Computed values

According to MGGAC, the (11-20) surface of CsRbO (space group R3m) (8.2 Å film) has a surface electron affinity (EA) of 0.7 eV.

According to DFT-r2SCAN, ordered InP0.2Sb0.8 (space group I-4) (pressure: 3 GPa) has an arithmetic mean of the Voigt and Reuss shear moduli of 24.96 GPa, an aggregate Young's modulus Y (VRH) of 65.93 GPa, an elastic tensor component C11 of 88.90 GPa, an elastic tensor component C12 of 44.09 GPa and an elastic tensor component C13 of 50.58 GPa.

At the r2SCAN+rVV10 level, Sn3IrS8 (space group R-3m) shows a mean atomic volume of 22 Å3/atom.

At the DFT-HSE06 level, Na2MnSnSe4 (space group I-4) (remark: doubtful: the result may have an error that comes from the set-up or the analysis) shows an energy at which optical absorption first reaches 10 per micrometre of 2.315 eV.

According to DFT-r2SCAN, intermetallic Au5Zn3In (space group P6_3/mcm) has a N(E_F) of 0.20 per eV per atom.

At the DFT-PBEsol level, a (110)-oriented surface of C54 TiSi2 (8.2 Å thick film) shows a work function φ of 4.1 eV. In experiments on TiSi2 (Fddd), the work function is 3.95 eV.

At the DFT (LDA) level, V8Rh (space group I4/mmm) (+2.4% uniaxial strain along [001]) shows a DOS near E_F (about ±0.2 eV) of 1.103 states/eV per atom.

According to DFT-r2SCAN, YWN3 (yttrium tungsten nitride) (space group C2/c) has a mean atomic volume of 15 Å3/atom.

At the r2SCAN+rVV10 with HSE06 band edges level, the point defect Cl_O in Te3SeO8 (space group P-1) (2i site, fractional coordinates 0.32, 0.36, 0.07, growth regime where this defect forms most readily) (remark: further charges may be stable) shows a formation energy (E_F = E_g/2) of 1.65 eV.

According to r2SCAN+rVV10, a (11-1)-oriented surface of Rb4Hf3S14 (rubidium hafnium sulfide) (space group C2/c) has a VBM depth below vacuum of 4.5 eV.

According to DFT-r2SCAN, intermetallic ScNiIrSn (space group F-43m) has an interband ε_2 at 0.5 eV of 102, an interband ε_2 at 0.75 eV of 96, an interband ε_2 at 1 eV of 31, an interband ε_2 at 1.25 eV of 10, an interband ε_2 at 1.5 eV of 11 and an interband ε_2 at 2 eV of 13.

At the DFT-r2SCAN level, PtZn in contact with ZnSe(110) shows a specific interfacial energy of 1.38 J/m².

According to DFT-r2SCAN, intermetallic ScZr2 (space group P6/mmm) has a ⟨V_Bader⟩(Sc) of 13.1 Å³ and a ⟨V_Bader⟩(Zr) of 28.0 Å³.

According to DFT-r2SCAN, Ba2GeS4 (space group Pnma) has a rigidity modulus of 12 GPa and a Young modulus of 31 GPa.

According to DFT-r2SCAN, ordered In0.5Al0.5F3 (space group R-3) has an electron Fröhlich coupling constant of 3.53, a conduction-band polaron binding energy of 217 meV, a polaron effective mass m*_p (electron) of 1.3 m0 and an average LO phonon energy of 59 meV.

At the DFT-r2SCAN level, intermetallic V2CrZn (space group P4/mmm) shows a formation energy per atom of 0.0 eV per atom.